First-principles data

Ca2ScTaO6 [P21/m], at 300 K
functional: r²SCAN
third-order force as a percentage of the second-order force for classical thermal displacements: 15
Γ_4ph as a percentage of Γ_total for heat-carrying phonons: 11
coherence contribution to lattice thermal conductivity in percent: 14